Simulation summary

We ran DFT-PBEsol on AlPtTa (#107) and found that its lowest optical phonon at the zone centre (negative if imaginary) is 110.5 cm⁻¹, its resistivity from phonons at 300 K (in the basal plane) is 18.79 μΩ cm, its resistivity from phonons at 300 K (along c) is 15.22 μΩ cm, its electron-phonon coupling constant λ is 0.217 and its electrons' mean free path at 300 K is 16.62 nm.